DFT results

NH4CuF3 in Pna21 / r2SCAN / largest atomic moment 0.73 μB / magnetisation 0.00 T / lead of parallel spins over the best other order -46 meV per magnetic atom
VNi6Ge in P4/mmm / r2SCAN (remark: the magnetic order is undecided) / largest atomic moment 0.16 μB / magnetisation 0.03 T / size of the spin polarisation at Fermi level 26 % / lead of parallel spins over the best other order 1 meV per magnetic atom